Calculated properties

tetragonal CsNi₉CuZn₈Te₂ (space group I-4m2)
functional: a learned potential, on a structure that the potential relaxed and DFT didn't
volume of the MLFF-optimized structure without DFT optimization: 15.09 Å^3/atom
energy of formation ΔEf from a machine-learned interatomic potential at the geometry optimized with that potential rather than DFT: -0.309 eV/atom
MLIP energy above competing phases (MLIP-relaxed structure, no DFT relaxation): 59 meV atom⁻¹